Simulation summary

r²SCAN+rVV10 gives orthorhombic La$_2$BiAs$_3$ (space group #44) a hole mass (along a) of 0.24 m_e, a hole mass (along c) of 0.32 m_e and a hole mass (along b) of 2.3 m_e.
r2SCAN meta-GGA gives tetragonal TiNiRh$_4$Zn$_2$ (space group #123) a wavelength (dip in reflectance) of 690 nm and a reflectance (dip in reflectance) of 58 %.
r²SCAN+rVV10 predicts that BaMo6Te6 (space group P-6) has a unscreened plasma energy of free electrons of 1.59 eV, a least unscreened plasma energy over polarisations of 0.28 eV, a lowest plasmon of 0.66 eV, a width of clear window above plasmon of 0.54 eV, a sunlight absorbed by an opaque piece of 59 % and a daylight through a 10 nm film of 30 %.
r2SCAN meta-GGA gives Sr3CaIr2O9 (space group P21/c) (at 600 K) a median free path (heat carriers) of 16 nm, a median speed (heat carriers) of 2.9 km/s and a median lifetime (heat carriers) of 4.9 ps.
r2SCAN meta-GGA predicts that tetragonal HfV$_2$Pd$_9$ (space group #123) has an energy of formation of -0.5 eV per atom.
r2SCAN meta-GGA predicts that rhombohedral Pd$_3$S$_8$ (space group #148) has a plasma frequency of 3.60 eV, a rms Fermi velocity of 4.92 ×10⁵ m/s, a resistivity times mean free path of 19.4 ×10⁻¹⁶ Ω m², a lowest plasma frequency of 3.58 eV, a highest plasma frequency of 3.61 eV and a resistivity times mean free path along best axis of 19.2 ×10⁻¹⁶ Ω m².
r2SCAN meta-GGA gives orthorhombic In$_5$S$_5$Br (space group #31) an isochoric specific heat at 298 K of 0.316 J/(g K).
r²SCAN+D3(BJ)-ATM predicts that LuInNb2O8 (space group Cm) has a calculated smallest direct gap of 4.285 eV.